Computed values

Task: estimate the r2SCAN+rVV10 result for a-Al–Mg–O (27.6 at.% Al, 15.5 at.% Mg and 56.9 at.% O) (remark: a learned potential made the glass).
Answer: dens. 3.019 g/cm^3, Young's modulus E 132.418 GPa, mean cationic coordination number ⟨CN⟩ 4.569, average distance between bonded atoms 1.886 Å and energy of formation -3.125 eV atom⁻¹

Task: estimate the r2SCAN+rVV10 result for a-Hf–Ta–Si–O (16.9 at.% Hf, 11.9 at.% Ta, 2.5 at.% Si and 68.7 at.% O) (remark: a learned potential made the glass).
Answer: dens. 8.131 g/cm^3, Young's modulus E 120.937 GPa, mean cationic coordination number ⟨CN⟩ 5.894, average distance between bonded atoms 2.023 Å and energy of formation -3.375 eV atom⁻¹

Q: What does DFT-r2SCAN give for rhombohedral rubidium vanadium oxide (RbVO₂) (R3̄m, #166)?
A: The crystallographic density D_x is 5.24 g/cm^3, the energy above the lowest-energy combination of other phases is 171 meV atom⁻¹ and the cohesion energy is 4.93 eV atom⁻¹.

Task: estimate the r2SCAN+rVV10 result for amorphous Zr69Hf25La6 oxynitride with 21% N (remark: a learned potential made the glass).
Answer: dens. 6.561 g/cm^3, Young's modulus E 138.049 GPa, mean cationic coordination number ⟨CN⟩ 6.208, average distance between bonded atoms 2.161 Å and energy of formation -3.227 eV atom⁻¹

Q: What does DFT-r2SCAN give for Sr2LaScO5 (P1)?
A: The crystallographic density D_x is 5.24 g/cm^3, the energy above the lowest-energy combination of other phases is 46 meV atom⁻¹ and the cohesion energy is 6.27 eV atom⁻¹.

Q: What does DFT-r2SCAN give for Pt4Ge5 (Cmc21)?
A: The crystallographic density D_x is 12.38 g/cm^3, the energy above the lowest-energy combination of other phases is 64 meV atom⁻¹, the cohesion energy is 5.05 eV atom⁻¹ and the N(E_F) is 0.26 per eV per atom.

Task: estimate the DFT-r2SCAN result for monoclinic strontium lutetium bismuth selenide (Sr₉Lu₂Bi₂Se₉) (C2/m, #12).
Answer: crystallographic density D_x 5.57 g/cm^3, energy above the lowest-energy combination of other phases 61 meV atom⁻¹ and cohesion energy 4.42 eV atom⁻¹

Task: estimate the DFT-r2SCAN result for orthorhombic Zn₄STe₃ (Pmm2, #25).
Answer: crystallographic density D_x 5.377 g/cm^3, average nearest-neighbour interatomic distance 2.497 Å, lattice constant a 4.208 Å, cell length b 8.428 Å, c lattice constant 5.889 Å and average Zn-site bond length (4 nearest neighbors) 2.574 Å

Q: What does DFT-r2SCAN give for trigonal indium aluminum phosphide (InAl₅P₆) (P3m1, #156)?
A: The crystallographic density D_x is 2.821 g/cm^3, the average nearest-neighbour interatomic distance is 2.387 Å, the lattice constant a is 3.913 Å, the c lattice constant is 19.33 Å and the mean first-shell distance at the P site is 2.398 Å.

Task: estimate the vdW-DF3-opt2 result for hexagonal GaGeAsS (P6̄m2, #187).
Answer: crystallographic density D_x 4.42 g/cm^3 and energy above the lowest-energy combination of other phases 32 meV atom⁻¹

Q: What does DFT-r2SCAN give for orthorhombic manganese boride (Mn₃B₄) (Immm, #71) (remark: doubtful: two programs disagree under PBEsol)?
A: The crystallographic density D_x is 6.071 g/cm^3.
As measured, Mn3B4 (Immm) has a density of 5.98 g/cm³ (orthorhombic, theoretical density from lattice).

Q: What does r2SCAN+rVV10 give for a-Zr–Al–O–N (33.1 at.% Zr, 3.3 at.% Al, 49 at.% O and 14.6 at.% N) (remark: a learned potential made the glass)?
A: The dens. is 5.377 g/cm^3, the Young's modulus E is 142.554 GPa, the mean cationic coordination number ⟨CN⟩ is 6.064, the average distance between bonded atoms is 2.122 Å and the energy of formation is -3.122 eV atom⁻¹.

Task: estimate the r2SCAN+rVV10 result for a-Si–Zr–Al–O–N (27.6 at.% Si, 7.2 at.% Zr, 5.2 at.% Al, 25.2 at.% O and 34.8 at.% N) (remark: a learned potential made the glass).
Answer: dens. 3.405 g/cm^3, Young's modulus E 168.207 GPa, mean cationic coordination number ⟨CN⟩ 4.372, average distance between bonded atoms 1.841 Å and energy of formation -1.934 eV atom⁻¹

Task: estimate the r2SCAN+rVV10 result for AgTe3 (R-3m).
Answer: crystallographic density D_x 7.36 g/cm^3, energy above the lowest-energy combination of other phases 74 meV atom⁻¹, cohesion energy 2.63 eV atom⁻¹ and N(E_F) 0.59 per eV per atom

Q: What does DFT-r2SCAN give for CaLaGe3 (Cmcm)?
A: The crystallographic density D_x is 5.40 g/cm^3.

Task: estimate the r2SCAN+U result for monoclinic calcium iron aluminum oxide (Ca₈Fe₅Al₃O₂₀) (Pm, #6).
Answer: crystallographic density D_x 3.81 g/cm^3 and energy above the lowest-energy combination of other phases 3 meV atom⁻¹